Simulation summary

orthorhombic YAlGe (Cmcm, #63) by DFT (r2SCAN) → energy above the convex hull 0.0 meV per atom, cohesion energy 4.59 eV/atom, density of states at the Fermi energy 0.26 per eV per atom, band value of the electronic specific heat coefficient 1.86 mJ/(mol K²), mass per unit volume 5.15 g/cm^3
tetragonal Hf3TaNi12 (P4/mmm, #123) by DFT (r2SCAN) → energy above the convex hull 72 meV per atom, cohesion energy 5.57 eV/atom, density of states at the Fermi energy 0.73 per eV per atom, band value of the electronic specific heat coefficient 27.4 mJ/(mol K²), mass per unit volume 11.79 g/cm^3, formation energy with SOC -0.398 eV/atom
amorphous Si68Al21B11 oxide by r²SCAN+rVV10 (remark: a learned potential made the glass) → vibrational contribution to the entropy at room temperature 1.68 k_B per atom, zero point energy EZP 105 meV per atom
antiperovskite La3InN (Pm-3m, #221) by DFT (PBEsol) → coefficient of linear expansion at room temperature averaged over the three principal axes 8.366 ×10⁻⁶ K⁻¹, mode-averaged Grüneisen parameter at room temperature 1.173, isobaric heat capacity at room temperature 121.80 J/(mol K), standard entropy at 298.15 K 207.35 J/(mol K)